Simulation summary

Formula & Space group & Method & Density [g cm⁻³] & Formation energy with respect to competing phases [meV per atom] & E$_{coh}$ [eV atom⁻¹] \\
\hline
Zn2TeS & I-42d & r²SCAN+rVV10 & 5.15 & 37 & 2.94 \\